compound  symmetry  system  method  result  measured
chalcopyrite AgAlSe2  #122  under uniaxial strain of -1% in the [001] direction  DFT-HSE06  strong optical absorption onset E_onset at 10 μm⁻¹ 3.867 eV; reflectivity at 589 nm 18.44 %; real refractive index (589 nm) 2.505; extinction coefficient at 589 nm 0.000; real refractive index (193 nm) 2.398; extinction coefficient at 193 nm 1.628  unstrained AgAlSe2 (chalcopyrite, I-42d): refractive index = 2.47
Ga4Al4P5As3  #25  under 4 GPa  DFT-HSE06  strong optical absorption onset E_onset at 10 μm⁻¹ 3.512 eV; reflectivity at 589 nm 26.72 %; real refractive index (589 nm) 3.140; extinction coefficient at 589 nm 0.001; real refractive index (193 nm) 2.092; extinction coefficient at 193 nm 2.988  -
Li2CdSiS2Se2  Fmm2  -  GW (G0W0@HSE06)  strong optical absorption onset E_onset at 10 μm⁻¹ 4.772 eV; reflectivity at 589 nm 13.78 %; real refractive index (589 nm) 2.180; extinction coefficient at 589 nm 0.000; real refractive index (193 nm) 2.651; extinction coefficient at 193 nm 0.926  -
SrAsH  R3m  -  r2SCAN-L  strong optical absorption onset E_onset at 10 μm⁻¹ 2.074 eV; reflectivity at 589 nm 29.74 %; real refractive index (589 nm) 3.311; extinction coefficient at 589 nm 0.516; real refractive index (193 nm) 1.752; extinction coefficient at 193 nm 1.782  -
Sr3PbHf2O9  #164  -  HSEsol  strong optical absorption onset E_onset at 10 μm⁻¹ 5.238 eV; reflectivity at 589 nm 10.99 %; real refractive index (589 nm) 1.992; extinction coefficient at 589 nm 0.000; real refractive index (193 nm) 2.292; extinction coefficient at 193 nm 0.188  -
PbGaF5  #15  -  DFT-HSE06  strong optical absorption onset E_onset at 10 μm⁻¹ 6.610 eV; reflectivity at 589 nm 5.265 %; real refractive index (589 nm) 1.595; extinction coefficient at 589 nm 0.000; real refractive index (193 nm) 2.087; extinction coefficient at 193 nm 0.035  -
SnGeO2  #7  -  DFT-HSE06  strong optical absorption onset E_onset at 10 μm⁻¹ 3.649 eV; reflectivity at 589 nm 18.62 %; real refractive index (589 nm) 2.518; extinction coefficient at 589 nm 0.000; real refractive index (193 nm) 1.760; extinction coefficient at 193 nm 1.298  -
Al4B2N2As3P  P1  -  DFT-r2SCAN  strong optical absorption onset E_onset at 10 μm⁻¹ 2.799 eV; reflectivity at 589 nm 28.76 %; real refractive index (589 nm) 3.309; extinction coefficient at 589 nm 0.106; real refractive index (193 nm) 2.240; extinction coefficient at 193 nm 2.655  -
LaYLu2O6  Pmn21  -  HSEsol  strong optical absorption onset E_onset at 10 μm⁻¹ 6.462 eV; reflectivity at 589 nm 12.13 %; real refractive index (589 nm) 2.069; extinction coefficient at 589 nm 0.000; real refractive index (193 nm) 2.901; extinction coefficient at 193 nm 0.094  -
Li4CdN2  #12  -  DFT-r2SCAN  strong optical absorption onset E_onset at 10 μm⁻¹ 2.247 eV; reflectivity at 589 nm 28.46 %; real refractive index (589 nm) 3.268; extinction coefficient at 589 nm 0.239; real refractive index (193 nm) 1.401; extinction coefficient at 193 nm 1.114  -
MoSiGe  #153  -  DFT-PBEsol  strong optical absorption onset E_onset at 10 μm⁻¹ 1.023 eV; reflectivity at 589 nm 50.95 %; real refractive index (193 nm) 2.101; extinction coefficient at 193 nm 3.565  -
Ca2Ga2O5  #46  [010] axis strained by +2.4%, remaining dimensions unchanged  DFT-r2SCAN  strong optical absorption onset E_onset at 10 μm⁻¹ 4.771 eV; reflectivity at 589 nm 10.26 %; real refractive index (589 nm) 1.943; extinction coefficient at 589 nm 0.000; real refractive index (193 nm) 2.349; extinction coefficient at 193 nm 0.453  -
α-NaAlO2  R-3m  -  GAM  strong optical absorption onset E_onset at 10 μm⁻¹ 5.444 eV; reflectivity at 589 nm 7.076 %; real refractive index (589 nm) 1.725; extinction coefficient at 589 nm 0.000; real refractive index (193 nm) 1.930; extinction coefficient at 193 nm 0.262  NaAlO2 (Pna21): refractive index = 1.566 (at 589 nm)
Mg2PbZnTe4  #6  -  DFT-PBEsol  strong optical absorption onset E_onset at 10 μm⁻¹ 1.853 eV; reflectivity at 589 nm 38.42 %; real refractive index (589 nm) 4.028; extinction coefficient at 589 nm 0.941; real refractive index (193 nm) 1.138; extinction coefficient at 193 nm 2.166  -
In3Al3P5Sb  #156  -  LAK  strong optical absorption onset E_onset at 10 μm⁻¹ 2.982 eV; reflectivity at 589 nm 27.86 %; real refractive index (589 nm) 3.234; extinction coefficient at 589 nm 0.078; real refractive index (193 nm) 1.585; extinction coefficient at 193 nm 2.681  -
TeSeO4  #26  -  GW (G0W0@r2SCAN)  strong optical absorption onset E_onset at 10 μm⁻¹ 5.480 eV; reflectivity at 589 nm 12.23 %; real refractive index (589 nm) 2.075; extinction coefficient at 589 nm 0.000; real refractive index (193 nm) 2.636; extinction coefficient at 193 nm 1.122  -